First-principles data

compound  symmetry  functional  result
KHSO4  P2_1/c  MACE-MPA-0 (machine-learned potential)  cell volume (Z = 4) 436.1 Å³
AgScGeS4  I-4  DFT-r2SCAN  unit cell volume 353.0 Å³; number of atoms in the cell 14; volume per atom 25.22 Å³
Si3C5  P-43m  GFN1-xTB (tight binding)  volume of the unit cell 77.22 Å³; number of formula units Z 1
ordered In0.5Al0.5P0.75Sb0.25  Pm  MACE-MPA-0 (machine-learned potential)  unit cell volume (8 atoms) 203.2 Å³
Rb4NiSi2O7  P-1  PBE+U  unit cell volume 271.9 Å³; number of atoms in the cell 14
calcium hafnium ruthenium oxide Ca2HfRuO6  C2/m  DFT-PBE  unit-cell volume 248.0 Å³; number of formula units Z 2
intermetallic PtAg  Pm  EAM (force field)  volume of the conventional unit cell 92.96 Å³; number of atoms in the cell 6
Th3SeS2  Immm  DFT-r2SCAN  conventional cell volume (Z = 2) 292.4 Å³
intermetallic Y3LuAl4  Im-3m  PET-OMat-S (machine-learned potential)  unit cell volume (16 atoms) 366.8 Å³
Cd(OCN)2  P-3m1  r²SCAN+rVV10  unit cell volume (Z = 1) 102.3 Å³
barium ruthenium osmium oxide Ba3Ru2OsO9  R-3m  DFT-r2SCAN  unit cell volume (hexagonal axes, Z = 3) 628.2 Å³; volume per atom 13.96 Å³
YNi3Zn2  P6/mmm  DFT-PBEsol  volume of the unit cell (Z = 1) 84.86 Å³
vanadium zinc copper carbide V4ZnCuC2  P-6m2  DFT-PBEsol  cell volume V 90.98 Å³; number of formula units Z 1
intermetallic NiLi7  Fm-3m  HISS  cell volume V 534.0 Å³; number of atoms in the cell 32
lithium terbium holmium selenide Li3Tb2HoSe6  C2/m  DFT-r2SCAN  unit cell volume (Z = 2) 556.3 Å³; volume per atom 23.18 Å³
tantalum sulfide Ta2S5  C2/c  DFT-PBEsol  unit cell volume (Z = 4) 573.3 Å³
Ag5Ge  R32  DFT-HSE06  volume of the unit cell (hexagonal axes, Z = 3) 317.1 Å³
tin zirconium germanide Sn4ZrGe3  P3m1  SevenNet-l3i5 (machine-learned potential)  cell volume 240.0 Å³; number of atoms in the cell 8
In4N3As  Pmm2  DFT-r2SCAN  cell volume V 145.7 Å³; number of formula units Z 1
intermetallic MoIr2Co  Ama2  PET-OMat-S (machine-learned potential)  cell volume V 220.2 Å³; number of atoms in the cell 16
Li6SrHf2Zr2N8  R-3m  DFT-r2SCAN  unit cell volume (hexagonal axes) 623.0 Å³; number of atoms in the cell 57
TiSi3O8  P2/m  DFT-PBE  volume of the conventional unit cell (Z = 1) 104.2 Å³; volume per atom 8.687 Å³
LaPd2Al2  P4/nmm  DFT-r2SCAN  unit-cell volume (Z = 2) 197.2 Å³; volume per atom 19.72 Å³
In2GaAlSb4  P3m1  DFT-PBE  cell volume V 266.0 Å³; number of formula units Z 1
rubidium copper vanadium oxide RbCu3V4O12  Im-3  DFT-r2SCAN  unit-cell volume (Z = 2) 390.4 Å³
intermetallic NbNiSn  P6_3/mmc  DFT-r2SCAN  cell volume V 97.80 Å³; number of formula units Z 2
lithium mercury vanadium oxide LiHgVO4  Cmcm  r²SCAN+rVV10  cell volume V 357.3 Å³; number of atoms in the cell 28
intermetallic CaYCuAg  F-43m  TPSS  volume of the conventional unit cell 360.2 Å³; number of atoms in the cell 16; volume per atom 22.51 Å³
Li2O  Fm-3m  r²SCAN+rVV10  cell volume V 95.64 Å³; number of formula units Z 4; volume per atom 7.970 Å³
RbCuUSe4  P21/m  r²SCAN+rVV10  unit cell volume (14 atoms) 362.9 Å³; volume per atom 25.92 Å³
strontium beryllium silicide SrBeSi  Pnma  DFT-r2SCAN  volume of the unit cell (Z = 4) 272.0 Å³; volume per atom 22.67 Å³
Cs2SnBr3Cl3  Fmm2  rSCAN  unit cell volume 1233 Å³; number of atoms in the cell 36; volume per atom 34.26 Å³